Crystal & Symmetry & Method & Remark & Result & measured \\
\hline
Na$_{2}$PSeS$_{2}$ & C2/m, no. 12 & r2SCAN & - & energy above hull 0.0 meV/atom; cohesive energy 3.29 eV/atom; density 2.58 g/cm³ & - \\
C$_{13}$H$_{10}$ClNO & P2$_{1}$, no. 4 & r²SCAN+rVV10 & - & energy above hull 238 meV/atom; cohesive energy 5.20 eV/atom; density 1.42 g/cm³ & - \\
C$_{15}$H$_{17}$NO$_{2}$S & P2$_{1}$, no. 4 & r²SCAN+rVV10 & - & energy above hull 168 meV/atom; cohesive energy 4.84 eV/atom; density 1.40 g/cm³ & - \\
K2BiF5 & Pnma & r2SCAN & - & energy above hull 0.0 meV/atom; cohesive energy 3.89 eV/atom; density 4.56 g/cm³; formation energy with spin-orbit coupling -2.770 eV/atom & - \\
MgSb$_{4}$Se$_{7}$ & C2/m, no. 12 & r²SCAN+rVV10 & - & energy above hull 13 meV/atom; cohesive energy 3.13 eV/atom; density 5.48 g/cm³; formation energy with spin-orbit coupling -0.466 eV/atom & - \\
RhIn$_{2}$Na$_{3}$O$_{6}$ & C2/m, no. 12 & r2SCAN & - & energy above hull 9 meV/atom; cohesive energy 4.24 eV/atom; density 5.82 g/cm³ & - \\
Al$_{3}$NaRb$_{2}$F$_{12}$ & P2$_{1}$/m, no. 11 & r2SCAN & - & energy above hull 0.0 meV/atom; cohesive energy 4.98 eV/atom; density 3.44 g/cm³ & - \\
ordered AlSb$_{0.5}$As$_{0.5}$ & P$\bar{4}$m2, no. 115 & r²SCAN+rVV10 & - & energy above hull 37 meV/atom; cohesive energy 3.72 eV/atom; density 4.03 g/cm³; formation energy with spin-orbit coupling -0.384 eV/atom & - \\
Sr2UPuO6 & P21/c & r²SCAN+U & - & energy above hull 0.0 meV/atom; density 7.86 g/cm³ & - \\
ordered Ba$_{1.5}$Ca$_{0.5}$PBr & Cm, no. 8 & r²SCAN+rVV10 & - & energy above hull 26 meV/atom; cohesive energy 4.18 eV/atom; density 4.08 g/cm³ & - \\
Pr$_{3}$AsS$_{5}$Cl$_{2}$ & Cc, no. 9 & r2SCAN & 4f levels left out & energy above hull 0.0 meV/atom; density 4.46 g/cm³ & - \\
Ba4Lu6O13 & Iba2 & r2SCAN & - & energy above hull 64 meV/atom; cohesive energy 6.54 eV/atom; density 7.88 g/cm³ & - \\
Cr$_{2}$NiS$_{4}$ & C2/m, no. 12 & r2SCAN & - & energy above hull 10 meV/atom; cohesive energy 4.24 eV/atom; density 4.28 g/cm³ & - \\
LuCuO2 & R-3m & r2SCAN & - & energy above hull 31 meV/atom; cohesive energy 6.05 eV/atom; density 7.76 g/cm³ & - \\
V$_{4}$AmY$_{3}$O$_{16}$ & C222, no. 21 & r2SCAN & - & energy above hull 2 meV/atom; cohesive energy 6.50 eV/atom; density 4.95 g/cm³; formation energy with spin-orbit coupling -3.228 eV/atom & - \\
BaSO$_{4}$ (barium sulfate) & Cmcm, no. 63 & r2SCAN & - & energy above hull 46 meV/atom; cohesive energy 5.13 eV/atom; density 3.80 g/cm³ & BaSO4 (Pnma): cohesive energy 2929 kJ/mol (298 K, enthalpy of atomisation at 298.15 K); BaSO4 (orthorhombic, Pnma): density 4.5 g/cm³ (298 K) \\
V$_{3}$Ca$_{2}$O$_{8}$ & P6$_{3}$, no. 173 & r²SCAN+U & - & energy above hull 129 meV/atom; density 3.71 g/cm³ & - \\
Cm$_{5}$Re$_{2}$O$_{12}$ & C2/m, no. 12 & r2SCAN & - & energy above hull 6 meV/atom; cohesive energy 6.54 eV/atom; density 11.12 g/cm³; net moment 0.00 μB per formula unit; formation energy with spin-orbit coupling -2.934 eV/atom & - \\
OsNa$_{3}$N$_{3}$ & Cmcm, no. 63 & r2SCAN & - & energy above hull 0.0 meV/atom; cohesive energy 3.94 eV/atom; density 4.49 g/cm³; formation energy with spin-orbit coupling -0.264 eV/atom & - \\
VTl$_{3}$Cs$_{3}$I$_{8}$ & R$\bar{3}$m, no. 166 & r²SCAN+U+rVV10 & - & energy above hull 82 meV/atom; density 4.65 g/cm³; formation energy with spin-orbit coupling -1.049 eV/atom & - \\
MnMg$_{2}$LaH$_{8}$ & P$\bar{3}$m1, no. 164 & r2SCAN & - & energy above hull 0.0 meV/atom; cohesive energy 2.87 eV/atom; density 3.77 g/cm³ & - \\
Mg6ZnMnO8 & P4/mmm & r²SCAN+U & - & energy above hull 27 meV/atom; density 4.26 g/cm³ & - \\
Gd2GeI2 & P-3m1 & r²SCAN+rVV10 & - & energy above hull 0.0 meV/atom; cohesive energy 4.50 eV/atom; density 6.38 g/cm³; formation energy with spin-orbit coupling -1.384 eV/atom & - \\
Rb3BiNp2Te6 & C2/m & r²SCAN+rVV10 & - & energy above hull 6 meV/atom; cohesive energy 3.68 eV/atom; density 6.09 g/cm³; formation energy with spin-orbit coupling -1.130 eV/atom & - \\